First-principles data

calciotantite (CaTa4O11); r2SCAN meta-GGA; isochoric heat capacity (50 K): 46 J/(mol K); isochoric heat capacity (100 K): 125 J/(mol K); isochoric heat capacity (200 K): 238 J/(mol K); isochoric heat capacity (298 K): 299 J/(mol K); isochoric heat capacity (600 K): 366 J/(mol K); isochoric heat capacity (1000 K): 387 J/(mol K)
SrCu2Sn (R-3m, No. 166); r2SCAN meta-GGA; energy above hull: 118 meV/atom; cohesive energy: 3.49 eV/atom; states at Fermi level: 0.27 per eV per atom; unenhanced Sommerfeld coefficient: 2.52 mJ/(mol K²); density: 6.06 g/cm³; formation energy with spin-orbit coupling: -0.279 eV/atom